{"formula": "γ-AlO₂H", "sg": "Cmc2₁", "xc": "DFT-r2SCAN", "magnetic moment per formula unit [μB]": 0.00}
{"formula": "FeSiAl", "sg": "I4mm", "xc": "DFT (LDA)", "remark": "other calculations of this phase find no net moment", "magnetic moment per formula unit [μB]": 0.66}